First-principles data

r²SCAN gives the Ca(Zr)-Ta(Zr) complex in monoclinic ZrO2 (P21/c, #14) a lowest energy found relative to the nearest-neighbour configuration for defects 4.56 Å apart in charge state -1 of 0.23 eV.
r²SCAN predicts that the P(Se)-Re(W) complex in 2H-WSe2 has a lowest energy found relative to the nearest-neighbour configuration for defects 4.14 Å apart in charge state 0 of 0.23 eV, a lowest energy found relative to the nearest-neighbour configuration for defects 4.81 Å apart in charge state 0 of 0.41 eV and a lowest energy found relative to the nearest-neighbour configuration for defects 5.28 Å apart in charge state 0 of 0.24 eV.
r²SCAN predicts that Mg on Zn's site next to Na on Zn's site in wurtzite ZnO (P63mc) has a lowest energy found relative to the nearest-neighbour configuration for defects 4.56 Å apart in charge state -1 of -0.01 eV.
r²SCAN predicts that the Ca(Ga)-Sn(Ga) complex in α-GaN has a lowest energy found relative to the nearest-neighbour configuration for defects 4.5 Å apart in charge state 0 of 0.11 eV.
r²SCAN gives the Al(C)-B(C) complex in cubic diamond (C) a lowest energy found relative to the nearest-neighbour configuration for defects 2.52 Å apart in charge state -2 of -2.36 eV, a lowest energy found relative to the nearest-neighbour configuration for defects 2.95 Å apart in charge state -2 of -2.49 eV and a lowest energy found relative to the nearest-neighbour configuration for defects 3.56 Å apart in charge state -2 of -2.51 eV.
r²SCAN gives S on C's site next to S on C's site in 4H-SiC (P63mc) (remark: S_C–S_C(+4) may not be converged) a lowest energy found relative to the nearest-neighbour configuration for defects 4.35 Å apart in charge state +4 of -0.56 eV and a lowest energy found relative to the nearest-neighbour configuration for defects 4.36 Å apart in charge state +4 of -0.60 eV.
r²SCAN gives the Si(Ga)-Sn(Ga) complex in beta-Ga2O3 a lowest energy found relative to the nearest-neighbour configuration for defects 4.47 Å apart in charge state +2 of -0.05 eV.